First-principles data

Ca2AuIn8 (space group P4/mmm) / DFT-r2SCAN / volume of the conventional unit cell (Z = 1) 277.0 Å³
wurtzite zinc sulfide (space group P63mc, No. 186) / DFT-r2SCAN / volume of the unit cell (Z = 2) 78.35 Å³
C14 Laves phase Li2Ca (space group P63/mmc) / DFT-r2SCAN / cell volume (Z = 4) 341.0 Å³ / volume per atom 28.42 Å³
Lu2ZrTiO7 (space group Imma, No. 74) / revTPSS / conventional cell volume (44 atoms) 518.3 Å³
AgAu2Sn (space group F-43m) / DFT-PBE / volume of the unit cell 315.9 Å³ / number of formula units Z 4
Bi3O4Cl (space group C2/c, No. 15) / revPBE+D3 / volume of the conventional unit cell (Z = 4) 592.0 Å³
ZrTiWTe6 (space group P-31m, No. 162) / rev-vdW-DF2 / cell volume 485.7 Å³ / number of formula units Z 2
AgGe2As3 (space group Cc, No. 9) / SevenNet-0 (machine-learned potential) / cell volume V (Z = 4) 604.6 Å³ / volume per atom 25.19 Å³
Ni2AlSi2 (space group P-3m1, No. 164) / OFR2 / cell volume V 62.41 Å³ / number of formula units Z 1
Cu2HgCl4 (space group I-42m) / PET-OMAD-S (machine-learned potential) / cell volume (14 atoms) 326.3 Å³
U2SbTe (space group P4/mmm, No. 123) / DFT-r2SCAN / volume of the conventional unit cell 128.8 Å³ / number of formula units Z 1
Pd7Al3 (space group C2/m, No. 12) / DFT-r2SCAN / conventional cell volume (20 atoms) 288.5 Å³ / volume per atom 14.43 Å³
ordered K0.5Na0.5Cl (space group P-3m1, No. 164) / rev-vdW-DF2 / volume of the conventional unit cell 105.3 Å³ / number of atoms in the cell 4
InGaSeTe (space group R3m, No. 160) / rVV10 / volume of the unit cell (hexagonal axes, 24 atoms) 746.9 Å³ / volume per atom 31.12 Å³
Sr2Ni4SbAs3 (space group P-4m2) / DFT-r2SCAN / unit cell volume 180.4 Å³ / number of formula units Z 1 / volume per atom 18.04 Å³
LaZn2HgSi (space group Fmm2, No. 42) / DFT-PBEsol / unit cell volume 394.5 Å³ / number of atoms in the cell 20
Mg3CdO4 (space group P-43m) / DFT-PBEsol / unit cell volume 103.2 Å³ / number of atoms in the cell 8
WSn3S4Se4 (space group Pm, No. 6) / rev-vdW-DF2 / volume of the unit cell (12 atoms) 291.5 Å³
CuMgMo2N3 (space group Pm, No. 6) / DFT-r2SCAN / unit-cell volume (70 atoms) 709.8 Å³
NbCr3Rh2C (space group I-42d, No. 122) / DFT-PBE / conventional cell volume 745.4 Å³ / number of atoms in the cell 56
Cu2SnO5 (space group Cmcm, No. 63) / r²SCAN+rVV10 / cell volume V 368.6 Å³ / number of atoms in the cell 32
InVC2 (space group P3m1, No. 156) / DFT-PBE / cell volume V 112.3 Å³ / number of atoms in the cell 8
Pb4NF4Cl (space group Cm, No. 8) / DFT (LDA) / unit cell volume 394.8 Å³ / number of atoms in the cell 20 / volume per atom 19.74 Å³
Mo3Ni2 (space group C2/m) / DFT-HSE06 / unit cell volume 132.8 Å³ / number of atoms in the cell 10